NaSb(BF4)F3 [Pmn21] | PBE | unit cell volume 389.6 Å³ | number of atoms in the cell 20
CsNaLu2Te4 [R-3m] | r2SCAN+rVV10 | unit cell volume (hexagonal axes) 807.1 Å³ | number of atoms in the cell 24
BiInTe3 [R3m] | r2SCAN | conventional cell volume (hexagonal axes, Z = 3) 479.9 Å³
Y4PO4Cl [C2/m] | PBE | volume of the unit cell 362.4 Å³ | number of formula units Z 2
TiSSe [P3m1] | PBE+D3(BJ) | unit-cell volume (Z = 1) 58.10 Å³
Ti4RuOs3 [Im-3m] | r2SCAN | volume of the unit cell (Z = 2) 233.1 Å³
LiCoO2 [Pmmn] | PET-OMat-S (machine-learned potential) | unit cell volume (8 atoms) 65.72 Å³ | volume per atom 8.214 Å³
Sr2TiSnO6 [I4/m] | PBE | unit cell volume (Z = 2) 258.7 Å³ | volume per atom 12.94 Å³
Pr2Tc2O7 [Fd-3m] | r2SCAN | conventional cell volume 1160 Å³ | number of atoms in the cell 88 | volume per atom 13.18 Å³
LaYLuScO6 [R3] | r2SCAN | unit cell volume (hexagonal axes) 476.8 Å³ | number of atoms in the cell 30
rock-salt HfC [Fm-3m] | PBEsol | volume of the unit cell 97.65 Å³ | number of atoms in the cell 8
SrGaGe [P-6m2] | r2SCAN | unit-cell volume 74.42 Å³ | number of atoms in the cell 3
Ti2Sn3S4Se6 [P3m1] | rev-vdW-DF2 | unit cell volume 349.7 Å³ | number of atoms in the cell 15
MgCa2TeO6 [Fm-3m] | PBEsol | unit cell volume 472.6 Å³ | number of atoms in the cell 40
V5CuSi2 [P-4m2] | PBEsol | volume of the conventional unit cell 99.64 Å³ | number of formula units Z 1
Pr2Mn2RuIn9 [Cmcm] | PBE | unit-cell volume 1278 Å³ | number of atoms in the cell 56 | volume per atom 22.82 Å³
MgCu2SiO3Se [Cm] | r2SCAN | unit cell volume (16 atoms) 230.0 Å³
Ba3N2 [P-3m1] | r2SCAN+rVV10 | unit cell volume (Z = 1) 144.7 Å³
Ga2SeS [Pmn21] | MACE-MPA-0 (machine-learned potential) | volume of the conventional unit cell (8 atoms) 205.2 Å³ | volume per atom 25.65 Å³
Ti2MnAl [P4/mmm] | r2SCAN | conventional cell volume 57.88 Å³ | number of atoms in the cell 4
Ti2Mo2CN [Imm2] | PBEsol | cell volume V 146.8 Å³ | number of formula units Z 2 | volume per atom 12.23 Å³
Cs2Zr3Te6 [C2/m] | r2SCAN | unit cell volume (Z = 2) 816.9 Å³
CrFe4 [C2/m] | PET-OMat-S (machine-learned potential) | conventional cell volume (Z = 2) 114.1 Å³
Ga4AlAs4Sb [Cm] | PBEsol | conventional cell volume 476.2 Å³ | number of formula units Z 2